compound, space group, system, theory, remark, result
TiFeLaCaO6, Pc, -, r2SCAN+U and HSE06, signs depend on the cell's orientation, piezoelectric strain coefficient (d31) -0.4 pC/N; piezoelectric strain coefficient (d32) -0.2 pC/N; piezoelectric strain coefficient (d33) 1.1 pC/N; piezoelectric strain coefficient (d35) -0.5 pC/N
TiC contact on 4H-SiC (000-1), -, -, r²SCAN, -, interface energy 1.30 J/m²
SnGa5Ba5, P-6m2, "neutral vacant tin site, Sn-rich conditions", r²SCAN, -, unrelaxed formation energy 2.78 eV
MnLaO4, I41/amd, T/K = 600, r2SCAN+U, -, median free path (heat carriers) 17 nm; median speed (heat carriers) 3.3 km/s; median lifetime (heat carriers) 4.9 ps
Ba2SrNSb, P4/mmm, on the lattice of Ba2SrNBi, PET-MAD-S 1.6+D3(BJ) (machine-learned potential), -, lowest optical phonon at the zone centre (negative if imaginary) 34.43 cm⁻¹
fcc Au (100) with an orthorhombic SrZrO3 (010) overlayer, -, -, r2SCAN+rVV10, this method missed its lab check, electronic permittivity of the film along the normal 4.25
RhBa4AsI2, P2/m, -, r2SCAN+rVV10, -, mean electron effective mass 0.58 electron masses
AuPtAgO2, C2/m, -, r²SCAN, -, volume 14.2 Å³ per atom